Calculated properties

Within r2SCAN, intermetallic Nb$_{2}$Co$_{2}$Pt (P4/mbm, #127) is found to have a reflectance (450 nm) of 57 %, a reflectance (550 nm) of 54 %, a reflectance (633 nm) of 56 % and a reflectance (650 nm) of 56 %.